Computed values

r²SCAN with HSE06 band edges run on In2 O9 Sc4 (#165), N replacing O, 6f site at (0.31, 0, 0.25) (remark: further charges may be stable) finished: number of singly occupied orbitals in the +3 charge state = 0.00, number of singly occupied orbitals in the +2 charge state = 1, number of singly occupied orbitals in the 0 charge state = 1, number of singly occupied orbitals in the -1 charge state = 0.00
r²SCAN with HSE06 band edges run on olivine-type Mg2SiS4 (Pnma), interstitial Si finished: number of singly occupied orbitals in the +4 charge state = 0.00, number of singly occupied orbitals in the +2 charge state = 0.00, number of singly occupied orbitals in the 0 charge state = 0.00, number of singly occupied orbitals in the -1 charge state = 1, number of singly occupied orbitals in the -2 charge state = 0.00
r²SCAN with HSE06 band edges run on Cu2 Hg1 Se4 Si1 (#31), antisite Cu on the Hg sublattice (remark: further charges may be stable) finished: number of singly occupied orbitals in the 0 charge state = 1, number of singly occupied orbitals in the -1 charge state = 0.00
r²SCAN+rVV10 with HSE06 band edges run on C19H13BrO3S (#2), H vacancy, 2i Wyckoff site with reduced coordinates (0.44, 0.95, 0.29) (remark: further charges may be stable) finished: number of singly occupied orbitals in the 0 charge state = 1, number of singly occupied orbitals in the -1 charge state = 0.00